Simulation summary

Calculations on Ba2GaAsTe5 (No. 36) with r2SCAN+rVV10 yield a conventional cell volume of 1227 Å³ and a number of atoms in the cell of 36.
With GGA-PBE, we obtain for Cd3HgTe4 (No. 6) a conventional cell volume of 288.9 Å³ and a number of formula units Z of 1.
With DFT-LDA, we obtain for ordered InP0.25As0.75 (No. 24) a conventional cell volume (32 atoms) of 867.8 Å³ and a volume per atom of 27.12 Å³.
Calculations on Na2HgSiSe4 (No. 121) with GGA-PBEsol yield a conventional cell volume of 445.0 Å³ and a number of atoms in the cell of 16.
With PBE+D3(BJ), we obtain for BiSbTe3 (No. 8) a conventional cell volume (Z = 2) of 326.2 Å³.
Calculations on Nb4ReMo (No. 10) with PET-OMat-S (machine-learned potential) yield a conventional cell volume of 103.4 Å³, a number of formula units Z of 1 and a volume per atom of 17.23 Å³.
With r2SCAN+rVV10, we obtain for Th4SnI4 (No. 72) a conventional cell volume of 1292 Å³, a number of formula units Z of 4 and a volume per atom of 35.89 Å³.
With r2SCAN meta-GGA, we obtain for BaInPb (P63/mmc) a conventional cell volume (Z = 4) of 430.9 Å³.
With r2SCAN meta-GGA, we obtain for La8Be7AlGe4Si4 (P63mc) a conventional cell volume (Z = 2) of 1011 Å³ and a volume per atom of 21.07 Å³.
With PET-OMat-S (machine-learned potential), we obtain for In4PAs2Sb (No. 25) a conventional cell volume of 243.2 Å³ and a number of formula units Z of 1.
With GGA-PBEsol, we obtain for SrCa2S3 (No. 164) a conventional cell volume of 142.2 Å³, a number of formula units Z of 1 and a volume per atom of 23.70 Å³.
With WC, we obtain for Ag3Sn (No. 194) a conventional cell volume (8 atoms) of 149.0 Å³.
Calculations on Mg4Ga6Te13 (No. 217) with r2SCANh yield a conventional cell volume of 1702 Å³ and a number of formula units Z of 2.
With rev-vdW-DF2, we obtain for AlGa5N5As (No. 156) a conventional cell volume (Z = 1) of 157.1 Å³.
Calculations on BaCdSiTe4 (No. 82) with r2SCAN+rVV10 yield a conventional cell volume (14 atoms) of 497.3 Å³.
With GGA-PBEsol, we obtain for Hg2AuBi (No. 216) a conventional cell volume (Z = 4) of 367.7 Å³.
Calculations on CdHg5Se3Te3 (No. 156) with SG4 yield a conventional cell volume (Z = 1) of 380.6 Å³.
Calculations on ordered Ga0.75Al0.25Sb (No. 215) with r2SCAN+rVV10 yield a conventional cell volume (8 atoms) of 229.0 Å³.
With r2SCAN meta-GGA, we obtain for Sr6Sn2Si (P-62m) a conventional cell volume of 331.1 Å³ and a number of formula units Z of 1.
With GGA-PBEsol, we obtain for cubic perovskite CsSrF3 (remark: doubtful) a conventional cell volume (5 atoms) of 106.5 Å³.
With DFT-LDA, we obtain for SrPb2O2Br2 (No. 2) a conventional cell volume of 165.3 Å³ and a number of formula units Z of 1.
With r2SCAN meta-GGA, we obtain for In5HfN6 (No. 12) a conventional cell volume (Z = 2) of 311.0 Å³.
With r2SCAN+U+rVV10, we obtain for Sr2VO3Cl (No. 129) a conventional cell volume (14 atoms) of 218.1 Å³.
Calculations on CuIn2Ge2N5 (No. 36) with r2SCAN meta-GGA yield a conventional cell volume of 512.8 Å³ and a number of formula units Z of 4.
With PET-OMAD-S (machine-learned potential), we obtain for Ba2SrSi6 (R-3) a conventional cell volume (hexagonal axes) of 648.0 Å³ and a number of atoms in the cell of 27.
With r2SCAN meta-GGA, we obtain for ordered CaZr0.5Ti0.5O3 (No. 225) a conventional cell volume (40 atoms) of 506.1 Å³.
With r2SCAN+D3(BJ)-ATM, we obtain for Cu2GaAlTe4 (No. 121) a conventional cell volume of 431.6 Å³, a number of formula units Z of 2 and a volume per atom of 26.97 Å³.
Calculations on ordered SnAs0.75P0.25 (No. 221) with PET-OMAD-S (machine-learned potential) yield a conventional cell volume (8 atoms) of 181.6 Å³ and a volume per atom of 22.70 Å³.
Calculations on AgBSe2 (No. 9) with r2SCAN+rVV10 yield a conventional cell volume (Z = 4) of 299.5 Å³.
With PET-OMat-S (machine-learned potential), we obtain for YTiO3 (No. 221) a conventional cell volume (Z = 1) of 59.07 Å³ and a volume per atom of 11.81 Å³.
With r2SCAN meta-GGA, we obtain for Cs6CuAgO2 (P-6m2) a conventional cell volume (10 atoms) of 401.4 Å³ and a volume per atom of 40.14 Å³.
With MS1, we obtain for MgYPd (No. 189) a conventional cell volume of 195.7 Å³ and a number of formula units Z of 3.